Simulation summary

compound & symmetry & method & calculated band-gap energy [eV] \\
\hline
NaClO3 & P213, #198 & DFT-HSE06 & 7.52 \\
InGe14Sb & F-43m, #216 & DFT-r2SCAN & 0.00 \\
KNa2AlP2 & Ibam & DFT-HSE06 & 1.81 \\
cesium thallium oxide (CsTlO2) & R-3m, #166 & DFT-HSE06 & 2.09 \\